Calculations on Ga2Al4InP7 (Cm) with PET-OMat-S (machine-learned potential) yield a unit cell volume (Z = 2) of 604.1 Å³.

With DFT (PBEsol), we obtain for BaCaIr2O8 (C2) a unit-cell volume of 367.1 Å³ and a number of formula units Z of 2.